DFT results

Eu<sub>2</sub>Mn(BO<sub>3</sub>)<sub>2</sub> in C2/m was studied in r²SCAN+U, where its energy above hull equals 17 meV/atom and its density equals 6.12 g/cm³.

Within r²SCAN+rVV10 and r²SCAN, SrCaAs<sub>2</sub> in P-62m is found to have an elastic constant (C11) of 86.0 GPa, an elastic constant (C12) of 33.1 GPa, an elastic constant (C13) of 26.2 GPa, an elastic constant (C33) of 91.5 GPa and an elastic constant (C44) of 31.8 GPa.